{"compound": "Mo3V", "space_group": "Cmcm", "method": "PET-OMat-S (machine-learned potential)", "minimum optical phonon frequency ω_min at the Γ point (imaginary modes negative) [cm^-1]": 144.8}
{"compound": "PtAs", "space_group": "P63/mmc", "method": "AM05", "minimum optical phonon frequency ω_min at the Γ point (imaginary modes negative) [cm^-1]": 47.12}
{"compound": "Rb2Li2ThO4", "space_group": "C2/m", "method": "GGA-PBEsol", "minimum optical phonon frequency ω_min at the Γ point (imaginary modes negative) [cm^-1]": 41.83, "mean high-frequency relative permittivity": 3.482, "n_∞ (orientational average)": 1.866}
{"compound": "RbVTe3", "space_group": "C2221", "system": "on the lattice of CsVTe3", "method": "r2SCAN meta-GGA", "minimum optical phonon frequency ω_min at the Γ point (imaginary modes negative) [cm^-1]": 19.28}
{"compound": "In6Ir", "space_group": "P4/mmm", "system": "-1.5% (110) biaxial strain", "method": "PET-MAD-S 1.6 (machine-learned potential)", "minimum optical phonon frequency ω_min at the Γ point (imaginary modes negative) [cm^-1]": 31.94}
{"compound": "CdMg2STe2", "space_group": "C222", "method": "vdW-DF", "minimum optical phonon frequency ω_min at the Γ point (imaginary modes negative) [cm^-1]": 37.15}
{"compound": "PbSSeSn", "space_group": "R3m", "system": "pressure: 1.5 GPa", "method": "PET-OMAD-S (machine-learned potential)", "minimum optical phonon frequency ω_min at the Γ point (imaginary modes negative) [cm^-1]": 43.29}
{"compound": "AlCoMoNi", "space_group": "Pmmm", "method": "SevenNet-0 (machine-learned potential)", "minimum optical phonon frequency ω_min at the Γ point (imaginary modes negative) [cm^-1]": 128.3}
{"compound": "AlN4Sc3", "space_group": "Cmmm", "method": "r2SCAN meta-GGA", "minimum optical phonon frequency ω_min at the Γ point (imaginary modes negative) [cm^-1]": 180.4, "mean κ_lat (T = 300 K) [W/mK]": 13.61, "average κ_L at 300 K (isotopically pure) [W/mK]": 13.61}
{"compound": "Ba2IrNiO6", "space_group": "I4/mmm", "system": "in the Sr2IrNiO6 lattice", "method": "r2SCAN meta-GGA", "minimum optical phonon frequency ω_min at the Γ point (imaginary modes negative) [cm^-1]": 138.2}
{"compound": "W3Nb3Pt2", "space_group": "Pmm2", "method": "PET-OMat-S (machine-learned potential)", "minimum optical phonon frequency ω_min at the Γ point (imaginary modes negative) [cm^-1]": 77.18}
{"compound": "Cu4YZn2", "space_group": "I4/mmm", "system": "+2.25% biaxial strain parallel to (001), zero out-of-plane strain", "method": "SevenNet-0 (machine-learned potential)", "minimum optical phonon frequency ω_min at the Γ point (imaginary modes negative) [cm^-1]": 83.78}
{"compound": "GeV", "space_group": "P2_13", "system": "in the RuGe lattice", "method": "PET-MAD-S 1.6 (machine-learned potential)", "minimum optical phonon frequency ω_min at the Γ point (imaginary modes negative) [cm^-1]": 115.3}
{"compound": "CaTe", "space_group": "P6_3/mmc", "system": "uniaxial [1-100] strain of +1.5%", "method": "GGA-PBEsol", "minimum optical phonon frequency ω_min at the Γ point (imaginary modes negative) [cm^-1]": 83.94, "mean κ_lat (T = 300 K) [W/mK]": 4.671, "lattice thermal conductivity κ_⊥ (normal to c) at 300 K [W/mK]": 4.369, "κ_L along the c axis at 300 K [W/mK]": 5.276, "average κ_L at 300 K (isotopically pure) [W/mK]": 4.801}
{"compound": "HgPb3S2Se2", "space_group": "R3m", "method": "r2SCAN meta-GGA", "minimum optical phonon frequency ω_min at the Γ point (imaginary modes negative) [cm^-1]": 22.66}
{"compound": "Mg3OSn", "space_group": "Pm-3m", "method": "MACE-MPA-0 (machine-learned potential)", "minimum optical phonon frequency ω_min at the Γ point (imaginary modes negative) [cm^-1]": 145.7}
{"compound": "BiAs3S2Te4", "space_group": "R3m", "system": "on the lattice of BiSb3S2Te4", "method": "r2SCAN+D3(BJ)", "minimum optical phonon frequency ω_min at the Γ point (imaginary modes negative) [cm^-1]": -132.4}
{"compound": "BaLa4Sr4", "space_group": "I4/mmm", "method": "GGA-PBEsol", "minimum optical phonon frequency ω_min at the Γ point (imaginary modes negative) [cm^-1]": 52.61}
{"compound": "Ga4AlAs5", "space_group": "R3m", "method": "r2SCAN meta-GGA", "minimum optical phonon frequency ω_min at the Γ point (imaginary modes negative) [cm^-1]": 46.32, "mean κ_lat (T = 300 K) [W/mK]": 34.35, "lattice thermal conductivity κ_⊥ (normal to c) at 300 K [W/mK]": 39.03, "average κ_L at 300 K (isotopically pure) [W/mK]": 35.00}
{"compound": "Ag3AuSeTe", "space_group": "R3", "system": "+1.6% biaxial strain parallel to (0001), zero out-of-plane strain", "method": "HSE06 hybrid DFT", "minimum optical phonon frequency ω_min at the Γ point (imaginary modes negative) [cm^-1]": 41.42}
{"compound": "ZrGe2C3", "space_group": "Imm2", "method": "PET-OMat-S (machine-learned potential)", "minimum optical phonon frequency ω_min at the Γ point (imaginary modes negative) [cm^-1]": 125.4}
{"compound": "C2H3CuClN", "space_group": "P2_1/m", "system": "in the C2H3AuClN lattice", "method": "rVV10", "minimum optical phonon frequency ω_min at the Γ point (imaginary modes negative) [cm^-1]": 29.32}
{"compound": "BaTe2Y", "space_group": "P4/mmm", "method": "GGA-PBEsol", "minimum optical phonon frequency ω_min at the Γ point (imaginary modes negative) [cm^-1]": 46.26}
{"compound": "AsGaO4", "space_group": "F-43m", "method": "PET-OMAD-S (machine-learned potential)", "minimum optical phonon frequency ω_min at the Γ point (imaginary modes negative) [cm^-1]": -156.8}